First-principles data

We ran r2SCAN+U on As2 Fe1 In1 O8 (space group I-4m2, #119) (for T = 300 K) and found that its 50% thermal conductivity accumulation frequency at 100 nm grain size is 94 cm^-1 and its 90% thermal conductivity accumulation frequency at 100 nm grain size is 258 cm^-1.
When O8 Ti4 V1 (space group P1, #1) is calculated with r2SCAN+U, the hole effective mass at 8° from [101] is 3.0 mₑ and the hole effective mass at 9° from [011] is 8.9 mₑ.
When Ca4 O1 Te3 (space group Pm-3m, #221) is calculated with MS1, the conduction-band effective mass is 0.38 mₑ.
When Al1 Co2 Si1 (space group Fm-3m, #225) ((110) in-plane biaxial strain of +1.6%, no out-of-plane cell relaxation) is calculated with vdW-DF2, the N(E) within ~0.2 eV of E_F is 0.344 states/eV per atom, the average band velocity magnitude at E_F is 5.457 10⁵ m/s, the spin polarisation near the Fermi level is 49.43 %, the highest spin magnetic moment among all atomic sites is 0.636 μ_B, the energy difference ΔE with respect to the unstrained lattice is 6.989 meV/atom and the average in-plane normal stress (+ tensile, − compressive) is 5.775 GPa.
We ran r2SCAN on the (10-1) surface of Ni2VSn (space group C2/m) (ending in half a plane of Ni over VSn) and found that its WF is 4.5 eV.
When Au1 Pt9 Sc2 (space group P4/mmm, #123) is calculated with r2SCAN, the imaginary dielectric function ε_2 (interband only) at 3 eV is 15 and the imaginary dielectric function ε_2 (interband only) at 5 eV is 8.4.
When chalcopyrite silver gallium diselenide (space group I-42d, #122) is calculated with HSE06 + spin-orbit coupling, the ratio of a-axis electrical conductivity to relaxation time at 900 K without doping is 0.00071 ×10¹⁸ per Ω m s and the undoped conductivity σ along lattice vector c divided by scattering time τ at 900 K is 0.00075 ×10¹⁸ per Ω m s.
When the 121Sb Mössbauer spectrum of Sr4SbAsN (space group Cmcm) is calculated with r2SCAN+rVV10, the antimony isomer shift referenced to InSb is 1.35 mm/s, the e²qQ for Sb is 0.93 mm/s, the EFG tensor eigenvalue V_zz for Sb is -2.13 ×10²¹ V/m² and the asymmetry parameter η of the Sb EFG tensor is 0.35.